Simulation summary

Within DFT-HSE06, ZrCoNiSi2 (space group I-4m2) is found to have a unit cell volume of 136.7 Å³ and a number of formula units Z of 2. Within DFT-r2SCAN, Mg2HgN2 (space group I4/mmm) is found to have a volume of the conventional unit cell of 129.3 Å³, a number of formula units Z of 2 and a volume per atom of 12.93 Å³. Li3ZnAlS4 (space group P21) was studied in r2SCANh, where its unit cell volume (Z = 4) equals 666.7 Å³. Sr3CdO4 (space group Pm-3m) was studied in r2SCANh, where its volume of the unit cell (Z = 1) equals 128.2 Å³ and its volume per atom equals 16.03 Å³. Within DFT-r2SCAN, LaNiMn2N3 (space group Cmcm) is found to have a cell volume V (84 atoms) of 994.6 Å³ and a volume per atom of 11.84 Å³. K3Br2ClF6 (space group C2/m) was studied in DFT-r2SCAN, where its volume of the conventional unit cell equals 530.8 Å³ and its number of formula units Z equals 2. Within PET-OMAD-S (machine-learned potential), Na2O (space group P42/mnm) is found to have a unit cell volume (6 atoms) of 99.63 Å³. SrMg2CaH8 (space group P-3m1) was studied in DFT-PBE, where its cell volume equals 200.0 Å³ and its number of formula units Z equals 1. Cd2ZnSeTe2 (space group I-4m2) was studied in LAK, where its cell volume V equals 391.8 Å³ and its number of atoms in the cell equals 12. Within DFT-r2SCAN, Cu4WO5 (space group C2) is found to have a unit-cell volume (40 atoms) of 519.6 Å³. MnPb2 (space group I4/mcm) was studied in DFT (LDA) (remark: not the ground state), where its conventional cell volume (12 atoms) equals 258.8 Å³ and its volume per atom equals 21.57 Å³. Mg8AgAu2 (space group C2/m) was studied in DFT-r2SCAN, where its unit-cell volume (Z = 2) equals 460.2 Å³. Within DFT-PBE, InS (space group P63/mmc) is found to have a conventional cell volume of 92.47 Å³ and a number of atoms in the cell of 4. Within DFT-HSE06, CsCl-type KH (space group Pm-3m) is found to have a unit cell volume of 39.00 Å³, a number of atoms in the cell of 2 and a volume per atom of 19.50 Å³. Within MACE-MPA-0 (machine-learned potential), B1 germanium carbide is found to have a unit cell volume of 88.36 Å³, a number of formula units Z of 4 and a volume per atom of 11.04 Å³. Within MACE-MPA-0 (machine-learned potential), YHfNO2 (space group I212121) is found to have a volume of the conventional unit cell of 265.1 Å³ and a number of formula units Z of 4.